First-principles data

CaLaPdZn₂ (Imm2, No. 44); HSE; unit cell volume: 231.1 Å³; number of formula units Z: 2
Ta4B3P (R-3m); HSE; cell volume V (hexagonal axes): 312.2 Å³; number of formula units Z: 3
rocksalt tin(II) telluride (Fm-3m, No. 225); PET-MAD-S 1.6 (machine-learned potential); unit-cell volume: 260.5 Å³; number of atoms in the cell: 8
iron germanide (FeGe) (Pm-3m, No. 221); r²SCAN; volume of the unit cell (2 atoms): 23.35 Å³; volume per atom: 11.68 Å³
η-carbide Nb₃Cr₃C; r²SCAN; volume of the unit cell: 1520 Å³; number of atoms in the cell: 112
PtRu₃ (P-6m2, No. 187); GGA-PBEsol; volume of the unit cell: 55.10 Å³; number of formula units Z: 1
Ge₃C (P3m1, No. 156); GFN1-xTB (tight binding); volume of the unit cell (Z = 1): 74.21 Å³
La₂BiNiO₆ (P-1, No. 2); r2SCAN+U+rVV10; unit cell volume (Z = 2): 278.0 Å³; volume per atom: 13.90 Å³